Computed values

[r²SCAN+U+rVV10] Fe(BF4)2 (C2/m) (remark: without LO-TO splitting): highest-frequency Γ mode without LO–TO splitting = 1229 cm-1
[DFT-r2SCAN] hexagonal hafnium palladium arsenide (HfPdAs) (P-62m, hexagonal) (remark: without LO-TO splitting): highest-frequency Γ mode without LO–TO splitting = 243 cm-1
[DFT-r2SCAN] NiRhF6 (R-3), +2.4% biaxial strain in the (0001) plane, other dimensions held (remark: without LO-TO splitting): highest-frequency Γ mode without LO–TO splitting = 562 cm-1
[DFT-r2SCAN] CrB-type niobium monoboride (remark: without LO-TO splitting): highest-frequency Γ mode without LO–TO splitting = 605 cm-1